crystal	symmetry	theory	unit-cell volume (Z = 2) [Å³]	volume per atom [Å³]
Be2(NO2)F5	C2	optB86b-vdW	243.2	12.16